Formula	Space group	Case	Theory	Sommerfeld coefficient γ in r2SCAN, with any correction for spin-orbit coupling [mJ/(mol K²)]
CaMg4Zn2	P42/mnm	-	r2SCAN with the coupling to phonons	12.52
NbGaSi	Cmcm	-	r2SCAN with the coupling to phonons	1.81
Sr2Rh	I4/m	spin-orbit: if heavy	r2SCAN with the coupling to phonons	5.62
Pd4Cu2AgH3	I4mm	-	r2SCAN with the coupling to phonons	7.96